Computed values

formula & space group & method & result \\
\hline
C$_{13}$H$_{14}$AgClN$_2$O$_4$S$_2$ & P$\bar{1}$, no. 2 & r2SCAN+rVV10 & unit cell volume (74 atoms) 771.8 Å³; volume per atom 10.43 Å³ \\
BaMgIn$_{11}$ & C2/m, no. 12 & r2SCAN+rVV10 & unit cell volume (Z = 2) 702.0 Å³ \\
SnHg$_3$ZnS$_5$ & R3m, no. 160 & HSE12s+SOC & unit cell volume (hexagonal axes, Z = 3) 774.5 Å³; volume per atom 25.82 Å³ \\
In$_2$PAs & R$\bar{3}$m, no. 166 & PBE & unit cell volume (hexagonal axes) 270.1 Å³; number of formula units Z 3 \\